DFT results

K2InH5 (P4/mmm)
functional: DFT (PBEsol)
unit cell volume: 136.0 Å³
number of formula units Z: 1
volume per atom: 17.01 Å³

PtSi₄C₄Sn (#156)
functional: r2SCAN meta-GGA
volume of the unit cell (Z = 1): 127.4 Å³

NiPtP4 (P21/c)
functional: r2SCAN meta-GGA
cell volume V: 175.3 Å³
number of atoms in the cell: 12

CuTeCl (#73)
functional: optB86b-vdW
unit cell volume (48 atoms): 1199 Å³

Pb₃CdSSe₃ (#99)
functional: DFT (PBEsol)
unit cell volume (8 atoms): 210.9 Å³
volume per atom: 26.37 Å³

Ca2RuH6 (Fm-3m)
functional: r2SCAN meta-GGA
unit cell volume: 370.8 Å³
number of atoms in the cell: 36

TiIr₆Zn₅ (#65)
functional: r2SCAN meta-GGA
unit cell volume (Z = 2): 328.6 Å³

gamma′-NbCo₃
functional: CHGNet 0.3.0 (machine-learned potential)
cell volume: 48.72 Å³
number of atoms in the cell: 4

CrOCl (#13)
functional: DFT-LDA
conventional cell volume: 87.28 Å³
number of atoms in the cell: 6

Cs₄TeSeS₄ (#8)
functional: DFT (PBEsol)
cell volume V: 675.8 Å³
number of formula units Z: 2

L12 Mn₃Sb
functional: r2SCAN meta-GGA
cell volume V: 65.36 Å³
number of formula units Z: 1

Zn₂NiSeO₆ (#15)
functional: r2SCAN+U
cell volume: 420.8 Å³
number of atoms in the cell: 40

Mg₃Ga₃N₅ (#10)
functional: HSE06 hybrid DFT
cell volume (Z = 2): 259.6 Å³

Ni₂Al₃ (#139)
functional: rev-vdW-DF2
unit cell volume: 126.8 Å³
number of formula units Z: 2

Ca₄Y₂WO₈F₄ (#2)
functional: r2SCAN+rVV10
unit cell volume (19 atoms): 255.9 Å³

La3In2 (Immm)
functional: HSE06 hybrid DFT
unit cell volume: 326.9 Å³
number of formula units Z: 2
volume per atom: 32.69 Å³

Al5GaP6 (P31m)
functional: DFT (PBE)
cell volume V: 250.4 Å³
number of atoms in the cell: 12

Fr₃NbF₇ (#8)
functional: r2SCAN meta-GGA
volume of the conventional unit cell: 519.6 Å³
number of formula units Z: 2

KNb₃S₆ (#11)
functional: DFT (PBEsol)
unit-cell volume: 932.8 Å³
number of formula units Z: 4

InBiGaAlSb₄ (#82)
functional: r2SCAN meta-GGA
volume of the conventional unit cell (Z = 2): 546.4 Å³
volume per atom: 34.15 Å³

Ba₃Sc₂O₅Te (#123)
functional: r2SCAN meta-GGA
unit cell volume: 209.8 Å³
number of atoms in the cell: 11

Ag₆SnSb (#25)
functional: PET-MAD-S 1.6 (machine-learned potential)
volume of the conventional unit cell (8 atoms): 153.4 Å³

Bi₂Te₃ (#109)
functional: PET-OMat-S (machine-learned potential)
volume of the unit cell: 828.1 Å³
number of formula units Z: 4

Ru2Cu3 (R-3m)
functional: DFT (PBEsol)
volume of the unit cell (hexagonal axes): 186.5 Å³
number of formula units Z: 3

TiCu4Al (Cmmm)
functional: EAM (force field)
cell volume V: 166.3 Å³
number of atoms in the cell: 12

CdBe₄Te₅ (#31)
functional: r2SCAN+rVV10
unit cell volume (Z = 2): 489.4 Å³

Ti₂TaV₃C₄ (#5)
functional: r2SCAN meta-GGA
unit cell volume (Z = 2): 230.1 Å³
volume per atom: 11.51 Å³

InGa₃Te₄ (#156)
functional: DFT-LDA
cell volume V: 243.2 Å³
number of atoms in the cell: 8
volume per atom: 30.40 Å³

MgCoB (#129)
functional: MACE-MPA-0 (machine-learned potential)
unit cell volume: 69.02 Å³
number of atoms in the cell: 6

Hf₂GaN (#194)
functional: HSE06 hybrid DFT
cell volume (Z = 2): 123.4 Å³
volume per atom: 15.43 Å³

Ge5C (Imm2)
functional: r2SCAN meta-GGA
volume of the unit cell: 224.3 Å³
number of atoms in the cell: 12

Ta3NbGe2C2 (P3m1)
functional: r2SCAN meta-GGA
unit cell volume: 113.5 Å³
number of formula units Z: 1